Computed values

GGA-PBEsol gives ordered Cd0.2Zn0.8S (R3m) a volume of the conventional unit cell (hexagonal axes) of 606.8 Å³, a number of atoms in the cell of 30 and a volume per atom of 20.23 Å³.
PET-OMat-S (machine-learned potential) gives TaWC2 (P3m1) a unit cell volume (Z = 1) of 54.28 Å³ and a volume per atom of 13.57 Å³.
r2SCAN+U predicts that Fe2W2O9 (C2/c) has a volume of the unit cell (52 atoms) of 593.3 Å³ and a volume per atom of 11.41 Å³.
DFT-LDA predicts that BaSr2PbSb2O (I4mm) has a volume of the conventional unit cell of 405.8 Å³ and a number of formula units Z of 2.
SevenNet-l3i5 (machine-learned potential) gives Au2Al (P6_3/mmc) a cell volume V of 102.5 Å³, a number of atoms in the cell of 6 and a volume per atom of 17.09 Å³.
r²SCAN gives RbGdHfO4 (P-421m) a conventional cell volume (Z = 4) of 441.3 Å³.
OFR2 predicts that IrRu (Pmma) has a volume of the conventional unit cell of 55.06 Å³ and a number of atoms in the cell of 4.
GGA-PBEsol gives V3N2 (Pmn2_1) a cell volume V of 95.00 Å³ and a number of atoms in the cell of 10.